Computed values

According to DFT (LDA), Mn3Ru (space group #221) (remark: doubtful) has a unit cell volume (Z = 1) of 43.74 Å³ and a volume per atom of 10.93 Å³. According to DFT-PBEsol, delta-TiH2 (space group Fm-3m) has a cell volume V (Z = 4) of 83.73 Å³ and a volume per atom of 6.978 Å³. At the MACE-MPA-0 (machine-learned potential) level, HfCoGe (space group P4/nmm) shows a unit cell volume of 93.43 Å³, a number of formula units Z of 2 and a volume per atom of 15.57 Å³. At the r2SCAN+U level, LuCoO3 (lutetium cobaltite) (space group #164) shows a cell volume V (10 atoms) of 118.1 Å³ and a volume per atom of 11.81 Å³. At the DFT (LDA) level, HgS (mercury sulfide) (space group #136) shows a cell volume V (Z = 4) of 207.2 Å³. According to r2SCAN+rVV10, Al3PS3 (space group #7) has a unit cell volume of 297.4 Å³ and a number of formula units Z of 2. According to r2SCAN+rVV10, CuRh2Se4 (space group #227) has a cell volume V of 1080 Å³ and a number of formula units Z of 8. According to DFT-PBEsol, Ba2In4IrPd (space group #38) has a unit cell volume (Z = 2) of 406.0 Å³.